Simulation summary

According to r2SCAN, intermetallic Rh14CuZn in P4/mmm, #123 has an energy above hull of 37 meV/atom, a cohesive energy of 5.11 eV/atom, a states at Fermi level of 1.38 per eV per atom, an unenhanced Sommerfeld coefficient of 52.2 mJ/(mol K²) and a density of 11.97 g/cm³.

At the r2SCAN level, intermetallic La4RuPd2 in C2/m, #12 shows an energy above hull of 31 meV/atom, a cohesive energy of 4.91 eV/atom, a states at Fermi level of 0.65 per eV per atom, an unenhanced Sommerfeld coefficient of 10.71 mJ/(mol K²) and a density of 7.31 g/cm³.